Calculated properties

DFT-r2SCAN predicts that CaCu9Sn4 in I4/mcm has a ⟨q_Bader⟩(Ca) of 1.45 e, a ⟨q_Bader⟩(Cu) of -0.17 e and a ⟨q_Bader⟩(Sn) of 0.02 e. r2SCAN+rVV10 predicts that C14H9ClN2O2 in P21 has a bulk modulus of 12 GPa.